W₃V₈Nb in P3m1, trigonal by r2SCAN → permittivity at 633 nm (ε1) 8.5, permittivity at 633 nm (ε2) 37
B19 Mg₀.₅Cd₀.₅ by r2SCAN → permittivity at 633 nm (ε1) -36, permittivity at 633 nm (ε2) 24
Sn₂TaTi₅ in P4̄m2, tetragonal by r2SCAN → permittivity at 633 nm (ε1) -0.69, permittivity at 633 nm (ε2) 23
CuFeTi₄ in P4/mmm, tetragonal by r2SCAN → permittivity at 633 nm (ε1) 4.4, permittivity at 633 nm (ε2) 32
Zn₂Au₂Sr in I4/mmm, tetragonal by r2SCAN → permittivity at 633 nm (ε1) -17, permittivity at 633 nm (ε2) 17
Au₄YCa₃ in Im3̄m, cubic by r2SCAN → permittivity at 633 nm (ε1) -4.7, permittivity at 633 nm (ε2) 4.8
Zn3Ga4Al2 in P3m1 by r2SCAN → permittivity at 633 nm (ε1) -57, permittivity at 633 nm (ε2) 18
Cu₅Ni₆Si in Cmmm, orthorhombic by r2SCAN → permittivity at 633 nm (ε1) -9.4, permittivity at 633 nm (ε2) 17
LaRu in Pnma by r2SCAN → permittivity at 633 nm (ε1) 1.6, permittivity at 633 nm (ε2) 25
MnNiPdAl in F-43m by r2SCAN → permittivity at 633 nm (ε1) -1.7, permittivity at 633 nm (ε2) 10
HgCd2O3 in Imm2 by r2SCAN → permittivity at 633 nm (ε1) 3.9, permittivity at 633 nm (ε2) 2.7
AlPt₂Zr₂ in P4/mbm, tetragonal by r2SCAN → permittivity at 633 nm (ε1) 0.00, permittivity at 633 nm (ε2) 19
InScY₂ in Imm2, orthorhombic by r2SCAN → permittivity at 633 nm (ε1) 1.1, permittivity at 633 nm (ε2) 18
AgY in Pm3̄m, cubic by r2SCAN → permittivity at 633 nm (ε1) -3.6, permittivity at 633 nm (ε2) 6.2
Cu₃La₂Ca in P4/mmm, tetragonal by r2SCAN → permittivity at 633 nm (ε1) -1.3, permittivity at 633 nm (ε2) 11
Ni₅TiSi in P4/mmm, tetragonal by r2SCAN → permittivity at 633 nm (ε1) 0.18, permittivity at 633 nm (ε2) 42
Pd₂BaAs₂ in I4/mmm, tetragonal by r2SCAN → permittivity at 633 nm (ε1) -0.33, permittivity at 633 nm (ε2) 10
RhCoV₂ in P4/mmm, tetragonal by r2SCAN → permittivity at 633 nm (ε1) 0.88, permittivity at 633 nm (ε2) 34
Al₆GaCu₁₀ in P3̄1m, trigonal by r2SCAN → permittivity at 633 nm (ε1) -4.8, permittivity at 633 nm (ε2) 23
AuCo₂MnN in P4/mmm, tetragonal by r2SCAN → permittivity at 633 nm (ε1) 5.9, permittivity at 633 nm (ε2) 20
CaLa2Pd4As4 in Pmmm by r2SCAN → permittivity at 633 nm (ε1) 4.8, permittivity at 633 nm (ε2) 14
YRh2Cu3 in P6/mmm by r2SCAN → permittivity at 633 nm (ε1) -4.4, permittivity at 633 nm (ε2) 21
InZn₃Au₄ in Pmma, orthorhombic by r2SCAN → permittivity at 633 nm (ε1) -20, permittivity at 633 nm (ε2) 22
La2Pt4AgSn3 in P-4m2 by r2SCAN → permittivity at 633 nm (ε1) 0.38, permittivity at 633 nm (ε2) 15
In₅Pt₂La in Immm, orthorhombic by r2SCAN → permittivity at 633 nm (ε1) -4.8, permittivity at 633 nm (ε2) 28
AgRuSc₂ in Fm3̄m, cubic by r2SCAN → permittivity at 633 nm (ε1) -2.1, permittivity at 633 nm (ε2) 14
Bi₂Ag₄Sr in R3̄m, rhombohedral by r2SCAN → permittivity at 633 nm (ε1) 6.7, permittivity at 633 nm (ε2) 26
WDyC₂ in Pnma, orthorhombic by r2SCAN → permittivity at 633 nm (ε1) 6.0, permittivity at 633 nm (ε2) 19
SnCuAs in P3m1, trigonal by r2SCAN → permittivity at 633 nm (ε1) -4.4, permittivity at 633 nm (ε2) 39
Rh₂RuY₃ in Cmmm, orthorhombic by r2SCAN → permittivity at 633 nm (ε1) -3.3, permittivity at 633 nm (ε2) 11
Sc4Pt2Zn3 in P-3m1 by r2SCAN → permittivity at 633 nm (ε1) -8.5, permittivity at 633 nm (ε2) 14
Au₂NbTi₃C₂ in P3m1, trigonal by r2SCAN → permittivity at 633 nm (ε1) -0.10, permittivity at 633 nm (ε2) 15